Computed values

rev-vdW-DF2 run on ZnCdCuO3 [P4mm] finished: volume of the unit cell = 156.8 Å³, number of atoms in the cell = 12
HSE06 run on TaW2MoN4 [Amm2] finished: unit cell volume (16 atoms) = 162.6 Å³
r2SCAN+D3(BJ)-ATM run on YAlPAs [R3m] finished: unit cell volume (hexagonal axes, Z = 6) = 636.8 Å³
rMS-RPBEl run on Zr2IrRu3 [R-3m] finished: unit cell volume (hexagonal axes, Z = 3) = 295.5 Å³
vdW-DF3-opt2 run on CaTiPt2Sn [I-4m2] finished: conventional cell volume (10 atoms) = 205.2 Å³
r2SCANh run on CdZn2TeI2Br2 [I-4m2] finished: cell volume (Z = 2) = 560.5 Å³
r2SCAN0 run on KMgCl3 [Pm-3m] finished: conventional cell volume (Z = 1) = 121.4 Å³, volume per atom = 24.28 Å³
r2SCAN+U+rVV10 run on CoHPO3·H2O [Pca2_1] finished: cell volume (72 atoms) = 704.2 Å³